Calculated properties

| formula | symmetry | functional | result |
|---|---|---|---|
| tetragonal CuAgZnGeS$_4$ | I$\bar{4}$ | DFT-r2SCAN | conventional cell volume (Z = 2) 319.2 Å³; volume per atom 19.95 Å³ |
| rhombohedral Sc$_2$InGaO$_6$ | R3 | DFT-PBEsol | cell volume V (hexagonal axes) 339.2 Å³; number of atoms in the cell 30; volume per atom 11.31 Å³ |
| orthorhombic MoSi$_2$C$_3$ | Imm2 | DFT-r2SCAN | volume of the conventional unit cell 134.3 Å³; number of atoms in the cell 12 |
| tetragonal Au$_5$In$_2$Sn | I4/mmm | DFT-r2SCAN | unit cell volume 321.6 Å³; number of atoms in the cell 16 |